Computed values

Crystal, Space group, Method, Remark, Result
Ta2Pd3Ru3Si4, I4/mmm, r2SCAN+D3(BJ)-ATM, -, mean atomic volume 13.8 Å3/atom
cubic PdRhTiMg, F-43m, r2SCAN, elastically unstable, density 7.77 g cm⁻³